Simulation summary

crystal & space group & method & gain of a spin spiral over the lowest collinear order [meV per magnetic atom] & twist of the spin spiral [° per nm] & period of the spin spiral [Å] & angle from collinear of the spiral's nearest spins that turn [°] \\
\hline
Sc₆Mn₃Ni₇Ga₂ & C2/m & DFT (r2SCAN) & 16.7 & 236 & 15 & 30 \\